Formula & Space group & Theory & Remark & Result \\
\hline
Ru8GaGe2 & Immm, #71 & HSE06 hybrid DFT & - & cell volume V (22 atoms) 302.8 Å³ \\
Rh5Ni & Cmmm & r2SCAN+rVV10 & - & volume of the unit cell (Z = 2) 157.5 Å³ \\
AlGaN2 & Pmc21 & DFT (PBEsol) & - & unit-cell volume 87.29 Å³; number of atoms in the cell 8 \\
TeSe2 & C2, #5 & PET-OMat-S+D3(BJ) (machine-learned potential) & - & unit cell volume 161.4 Å³; number of formula units Z 2 \\
Ga3AlSb2P2 & Cmm2, #35 & MS1 & - & unit-cell volume 395.8 Å³; number of formula units Z 2; volume per atom 24.74 Å³ \\
NpCoB4 & P4/mmm, #123 & r2SCAN meta-GGA & - & volume of the unit cell 119.0 Å³; number of formula units Z 2 \\
LaNiAl4 & Cmcm, #63 & r2SCAN meta-GGA & - & cell volume (24 atoms) 440.4 Å³; volume per atom 18.35 Å³ \\
Li3Sn & Fm-3m & r2SCAN meta-GGA & - & cell volume V 279.2 Å³; number of atoms in the cell 16; volume per atom 17.45 Å³ \\
Ba2SrSn3O9 & P-3m1, #164 & r2SCAN meta-GGA & - & unit cell volume 208.7 Å³; number of formula units Z 1 \\
Hf2Ti4In3 & C2/m, #12 & r2SCAN meta-GGA & - & unit cell volume (18 atoms) 357.1 Å³ \\
Al2B2PN3 & P-6m2, #187 & DFT-LDA & - & volume of the unit cell 90.85 Å³; number of atoms in the cell 8 \\
Na3Mg2NbO6 & P6322, #182 & r2SCAN meta-GGA & - & unit cell volume (24 atoms) 262.6 Å³; volume per atom 10.94 Å³ \\
ReWCr10 & P-1, #2 & HSE06 hybrid DFT & - & volume of the unit cell 142.7 Å³; number of atoms in the cell 12; volume per atom 11.90 Å³ \\
Nb6RuPd & Pm-3 & DFT-LDA & - & unit-cell volume (8 atoms) 131.4 Å³ \\
Cd6Zn2Se5Te3 & P3m1, #156 & r2SCAN0 & - & unit-cell volume 468.2 Å³; number of formula units Z 1 \\
LaCd11 & I41/amd & r2SCAN meta-GGA & - & volume of the unit cell 1084 Å³; number of formula units Z 4 \\
Hf4VMoN4 & Cm, #8 & DFT (PBEsol) & - & volume of the unit cell (Z = 2) 249.8 Å³ \\
K2TlCl3 & Immm, #71 & r2SCAN meta-GGA & - & conventional cell volume 382.7 Å³; number of formula units Z 2 \\
VAlB3 & Cmcm, #63 & r2SCAN meta-GGA & - & cell volume 171.2 Å³; number of formula units Z 4 \\
ScFe2B2 & I4/mmm, #139 & DFT (PBE) & - & cell volume (Z = 2) 104.2 Å³ \\
CaCrPa2O8 & Cmmm, #65 & r2SCAN meta-GGA & - & cell volume V (Z = 2) 327.6 Å³ \\
C16H12N8Se2 & P-1, #2 & PET-MAD-S 1.6+D3(BJ) (machine-learned potential) & - & unit cell volume (Z = 1) 400.8 Å³ \\
Pt3PdNi4 & Pmm2, #25 & EAM (force field) & - & cell volume V (8 atoms) 102.1 Å³ \\
AuBiTe & C2/c, #15 & DFT (PBEsol) & doubtful: it relaxed to a cell whose proportions differ from the given one's by over 8% & conventional cell volume 650.5 Å³; number of formula units Z 8 \\